{"compound": "rhombohedral Rb3Pm3PaS8", "space_group": "R-3m", "method": "r2SCAN+rVV10", "remark": "4f levels left out", "energy above the ground-state hull [meV/atom]": 13, "D_calc [g/cm^3]": 4.30, "M_tot (excl. 4f) [μB per formula unit]": 1, "formation energy with SOC [eV/atom]": -2.079}
{"compound": "tetragonal ZrTi2Pd4Sb4", "space_group": "I-42m", "method": "r²SCAN", "energy above the ground-state hull [meV/atom]": 9, "cohesive energy per atom [eV/atom]": 4.49, "D_calc [g/cm^3]": 7.63, "formation energy with SOC [eV/atom]": -0.702}